- Ca7Si3N2 (space group P2/m): r²SCAN C46 5.9 GPa
- Na14Mn2O9 (space group P-3, #147): r²SCAN+U C11 102 GPa, C12 33.1 GPa, C13 38.5 GPa, C33 92.9 GPa, C44 34.2 GPa, C14 0.0 GPa